## ordered Cs0.5K0.5CdAs (P-3m1)
r2SCAN results
volume of the unit cell (6 atoms): 194.7 Å³

## SrBiSe2F (Pmn21)
r2SCAN+rVV10 results
unit cell volume: 249.6 Å³
number of atoms in the cell: 10
volume per atom: 24.96 Å³

## YAl2P (P6222)
PBE results
volume of the unit cell (Z = 3): 249.3 Å³
volume per atom: 20.78 Å³

## Sn2Cd2Se3Te (C2/m)
r2SCAN results
unit cell volume: 422.2 Å³
number of formula units Z: 2